According to PBE+U, V3TlO7 in P21/m has a unit cell volume (Z = 2) of 277.2 Å³. According to PET-OMAD-S (machine-learned potential), ordered PtGe₀.₅Si₀.₅ in Pmma has a unit cell volume (8 atoms) of 120.8 Å³. At the DFT (PBE) level, ordered Hf₀.₅Ti₀.₅SnS₄ in C2/m shows a unit cell volume of 558.4 Å³, a number of atoms in the cell of 24 and a volume per atom of 23.26 Å³. According to DFT (PBE), ordered Zr₀.₅Ti₀.₅N in R-3m has a unit cell volume (hexagonal axes, 12 atoms) of 130.4 Å³. At the r2SCAN meta-GGA level, AgS₂Sb in C2/c shows a unit cell volume (Z = 4) of 358.2 Å³ and a volume per atom of 22.39 Å³. According to r2SCAN+rVV10, Ge₃Mo₂Si₅W₂ in P4mm has a unit cell volume of 167.0 Å³ and a number of formula units Z of 1. At the r2SCAN+rVV10 level, CdGeO₃Zn in P4mm shows a unit cell volume of 168.9 Å³ and a number of formula units Z of 2. At the r2SCAN meta-GGA level, In₂Ir₂NiSiTi₃ in Ama2 shows a unit cell volume of 561.2 Å³ and a number of atoms in the cell of 36. At the rMS-RPBEl level, Ge₂Pt in Fm-3m shows a unit cell volume (12 atoms) of 216.6 Å³. According to DFT (PBEsol), Mn3Co4Ge in Cmmm (remark: doubtful: it relaxed to a cell whose proportions differ from the given one's by over 8%) has a unit cell volume (Z = 2) of 179.9 Å³. According to DFT (PBEsol), In4Ga3AlAs8 in P-4m2 has a unit cell volume of 405.3 Å³ and a number of formula units Z of 1. At the DFT (PBEsol) level, TaMo2Si2C5 in P3m1 shows a unit cell volume of 119.1 Å³, a number of formula units Z of 1 and a volume per atom of 11.91 Å³. According to PBE0, MgIn2SiO6 in R-3 has a unit cell volume (hexagonal axes, 30 atoms) of 305.7 Å³. According to MACE-MPA-0 (machine-learned potential), AlHNaP in P6₃mc has a unit cell volume (8 atoms) of 136.3 Å³. According to rVV10, HfI₆V in P-31m (remark: not the ground state) has a unit cell volume of 297.0 Å³ and a number of atoms in the cell of 8. At the r2SCAN meta-GGA level, Fe₃Ni in Cmmm shows a unit cell volume of 91.64 Å³ and a number of formula units Z of 2.